{"compound": "Mg2Rh5ZnB2", "space_group": "P4/mbm, No. 127", "method": "r2SCAN", "absolute value of eQV_zz/h at the zinc nucleus [MHz]": 0.336, "highest Zn NQR frequency [MHz]": 0.101, "electric field gradient (EFG) Vzz at boron nuclei [×10²¹ V/m²]": 0.41, "B-site field-gradient asymmetry parameter": 0.16, "absolute value of eQV_zz/h at the boron nucleus [MHz]": 0.405, "highest B NQR frequency [MHz]": 0.204}
{"compound": "Hf2AgZn", "space_group": "P4mm, No. 99", "method": "r2SCAN", "D(EF) with spin-orbit interaction [per eV per atom]": 0.31}
{"compound": "Nb8Fe2PdSb4", "space_group": "I-42m", "method": "r2SCAN", "average Bader charge of Nb [e]": 0.69, "average Bader charge of Fe [e]": -0.77, "average Bader charge of Pd [e]": -0.52, "average Bader charge of Sb [e]": -0.87}
{"compound": "HfZr2Ni2AuZn3", "space_group": "Amm2, No. 38", "method": "r2SCAN", "average volume per atom [A^3/atom]": 16.2}
{"compound": "Mg4GeS5", "space_group": "I4", "method": "PBEsol", "lowest q = 0 optical phonon frequency ν_opt (minus sign if imaginary) [cm^-1]": 70.48, "mean electronic dielectric constant ε∞": 9.049, "directionally averaged long-wavelength refractive index": 3.008}
{"compound": "RbPbP", "space_group": "P3m1", "method": "HSE06", "calculated band gap [eV]": 0.89}
{"compound": "MgZn3Si2O8", "space_group": "Cm", "method": "rigid-ion Morse (force field)", "average volume per atom [A^3/atom]": 9.0}
{"compound": "CuAu-ordered CuAlS2", "method": "HSE06", "calculated direct gap Eg^dir [eV]": 2.76, "experiment": "CuAlS2 (chalcopyrite, I-42d): band gap = 3.49 eV (direct)"}
{"compound": "NbCo6Ti5", "space_group": "Cmmm, No. 65", "method": "r2SCAN+rVV10", "average DOS within approximately ±0.4 eV of the Fermi level [states/eV per atom]": 0.658, "spin polarization P close to the Fermi level [%]": 66.99, "largest atomic spin magnetic moment [μ_B]": 1.440}
{"compound": "Ba3Sc2WO9", "space_group": "P-3m1", "method": "PET-OMat-S+D3(BJ) (machine-learned potential)", "lowest q = 0 optical phonon frequency ν_opt (minus sign if imaginary) [cm^-1]": 96.68, "isotropic average of the lattice thermal conductivity tensor at room temperature [W/m-K]": 5.170, "κL perpendicular to c at room temperature [W/m-K]": 5.071, "c-axis lattice thermal conductivity at room temperature [W/m-K]": 5.366, "mean phonon thermal conductivity κph at room temperature, excluding phonon-isotope scattering [W/m-K]": 5.185}
{"compound": "Ru2AgZn9", "space_group": "P4/mmm, No. 123", "method": "r2SCAN", "remark": "metallic, and in good metals electrons carry most of the heat", "B/G": 2.70, "longitudinal speed of sound [km s⁻¹]": 4.69, "vt [km s⁻¹]": 2.33, "average speed of sound [km s⁻¹]": 2.62, "characteristic Debye temperature Θ [K]": 324, "κ_min [W/m-K]": 0.90}
{"compound": "SrAuGa6", "space_group": "P4/mmm, No. 123", "method": "r2SCAN", "remark": "metallic, and in good metals electrons carry most of the heat", "B/G": 2.95, "longitudinal speed of sound [km s⁻¹]": 3.67, "vt [km s⁻¹]": 1.77, "average speed of sound [km s⁻¹]": 1.99, "characteristic Debye temperature Θ [K]": 218, "κ_min [W/m-K]": 0.54}
{"compound": "ZrSn2S4Se2", "space_group": "Cm", "system": "+0.8% uniaxial strain along [010]", "method": "CAM-B3LYP", "calculated minimum direct band gap [eV]": 4.495}
{"compound": "Sr3Mg2Au3In", "space_group": "Amm2, No. 38", "method": "r2SCAN", "Re εr at 633 nm wavelength": -7.9, "imaginary part of the dielectric function at 633 nm": 13}
{"compound": "TiVB4(10-12) surface", "space_group": "P6/mmm, No. 191", "method": "r2SCAN", "surface energy σ [J m⁻²]": 2.65}
{"compound": "Pb2MgO5", "space_group": "Cmcm, No. 63", "method": "r2SCAN", "hole eff. mass (c direction) [m₀]": 0.75, "effective mass of holes in the a direction [m₀]": 2.0, "hole effective mass along the b axis [m₀]": 11}
{"compound": "C30H20Cl2", "space_group": "P-1", "method": "r2SCAN+rVV10", "ΔE_hull [meV/atom]": 180, "cohesive energy (E_coh) [eV/atom]": 5.38, "D_calc [g cm⁻³]": 1.43}
{"compound": "La3CuAl", "space_group": "C2/m", "method": "r2SCAN", "volume-normalized absorption cross section of a small nanosphere in water (400–700 nm) [μm²/μm³]": 18, "volume-normalized absorption cross section of a small nanosphere in water (700–1350 nm) [μm²/μm³]": 4.5}
{"compound": "1L-antimonene/In (101) interface", "method": "r2SCAN+rVV10", "unrelaxed interfacial cleavage energy [J m⁻²]": 0.481, "interface distance d [Å]": 3.03, "contact work function [eV]": 3.90, "ΔE_vac on adding the sheet [eV]": 0.129}
{"compound": "NbO2", "space_group": "P21/c", "system": "electrons", "method": "r2SCAN + SOC", "remark": "The undoped crystal's own electrons and holes change the coefficient by 10 μV/K or more up to 10¹⁹ per cm³ at 600 K and up to 10²⁰ at 900 K, and the second set's often at heavier doping and lower temperature too. Those values hang on the gap, and on giving electrons and holes the same relaxation time. r2SCAN usually makes a gap too narrow. HSE06 gives these bands a gap of 1.16 eV", "thermoelectric power at 600 K and a carrier density of 1e+18 cm⁻³ [μV/K]": -317, "thermoelectric power at 600 K and a carrier density of 1e+19 cm⁻³ [μV/K]": -393, "thermoelectric power at 600 K and a carrier density of 1e+20 cm⁻³ [μV/K]": -255, "thermoelectric power at 600 K and a carrier density of 1e+21 cm⁻³ [μV/K]": -106}
{"compound": "WSi", "space_group": "P4/nmm, No. 129", "method": "r2SCAN", "G [GPa]": 181, "Young's modulus E [GPa]": 440}
{"compound": "Sr2TmSbO6(001) surface", "space_group": "P2_1/c, No. 14", "system": "O-terminated, with 2 Sr beneath and, on the other side, terminated by 2 O, with TmSb beneath", "method": "r2SCAN", "averaged surface energy E_surf [J m⁻²]": 1.28, "energy of occupied surface states above the valence band maximum [eV]": 0.64, "lowest empty surface level below the bottom of the conduction band [eV]": 1.46, "isotropic part of the mean tensile surface stress [N/m]": 1.3}
{"compound": "Ba2YFe3O8", "space_group": "P4/mmm", "system": "at 300 K", "method": "r2SCAN+U", "median phonon group velocity (heat-carrying modes, κ_max direction) [km s⁻¹]": 2.7, "median τph (heat carriers, highest-κ direction) [ps]": 5.2}
{"compound": "SnSe2 on Cu2WS4", "method": "r2SCAN+rVV10", "binding energy per unit area [meV/Å²]": 12.0, "interlayer separation [Å]": 3.35, "interface dipole [eV]": 0.0191}